DFT results

crystal	symmetry	theory	linear specific heat coefficient γ [mJ/(mol K²)]
RhNi₃	P6₃/mmc, No. 194	PBEsol+DMFT	45.48
Cr₆InP	Pm-3, No. 200	PBEsol+DMFT	15.392